r2SCAN meta-GGA run on Dy₂SrO₄ (Pnma), at 300 K finished: phonon frequency below which 50% of the heat is carried for a grain size of 100 nm = 81 1/cm, phonon frequency below which 90% of the heat is carried for a grain size of 100 nm = 160 1/cm
r2SCAN+U run on Mn(SeO3)2 (P21/c), at 300 K finished: phonon frequency below which 50% of the heat is carried for a grain size of 100 nm = 74 1/cm, phonon frequency below which 90% of the heat is carried for a grain size of 100 nm = 212 1/cm
r2SCAN meta-GGA run on Al2TeO6 (P42/mnm), at 600 K finished: phonon frequency below which 50% of the heat is carried for a grain size of 100 nm = 151 1/cm, phonon frequency below which 90% of the heat is carried for a grain size of 100 nm = 401 1/cm
r2SCAN+U run on angelellite (Fe₄O₁₁As₂), at 300 K finished: phonon frequency below which 50% of the heat is carried for a grain size of 100 nm = 85 1/cm, phonon frequency below which 90% of the heat is carried for a grain size of 100 nm = 227 1/cm
r2SCAN+U run on BaSr2Mn2Si4O14 (C2), at 300 K finished: phonon frequency below which 50% of the heat is carried for a grain size of 100 nm = 65 1/cm, phonon frequency below which 90% of the heat is carried for a grain size of 100 nm = 256 1/cm
r2SCAN meta-GGA run on CuNb₂O₆ (copper(II) niobate) (P-1), at 600 K finished: phonon frequency below which 50% of the heat is carried for a grain size of 100 nm = 97 1/cm, phonon frequency below which 90% of the heat is carried for a grain size of 100 nm = 412 1/cm
r2SCAN+rVV10 run on Sn2SeS3 (Cm), at 300 K finished: phonon frequency below which 50% of the heat is carried for a grain size of 100 nm = 66 1/cm, phonon frequency below which 90% of the heat is carried for a grain size of 100 nm = 125 1/cm
r2SCAN meta-GGA run on ZrS (P4/nmm), at 600 K finished: phonon frequency below which 50% of the heat is carried for a grain size of 100 nm = 95 1/cm, phonon frequency below which 90% of the heat is carried for a grain size of 100 nm = 253 1/cm
r2SCAN+rVV10 run on In₂Ba₃P₄ (C2/c), at 300 K finished: phonon frequency below which 50% of the heat is carried for a grain size of 100 nm = 38 1/cm, phonon frequency below which 90% of the heat is carried for a grain size of 100 nm = 107 1/cm
r2SCAN+U run on SrMnP₂O₈ (P-3), at 300 K finished: phonon frequency below which 50% of the heat is carried for a grain size of 100 nm = 141 1/cm, phonon frequency below which 90% of the heat is carried for a grain size of 100 nm = 444 1/cm
r2SCAN+U run on Ir₂NiCa₇O₁₂ (R32), at 300 K finished: phonon frequency below which 50% of the heat is carried for a grain size of 100 nm = 60 1/cm, phonon frequency below which 90% of the heat is carried for a grain size of 100 nm = 264 1/cm
r2SCAN+rVV10 run on IO₂F (iodine dioxide fluoride) (P2₁2₁2₁), at 300 K finished: phonon frequency below which 50% of the heat is carried for a grain size of 100 nm = 52 1/cm, phonon frequency below which 90% of the heat is carried for a grain size of 100 nm = 313 1/cm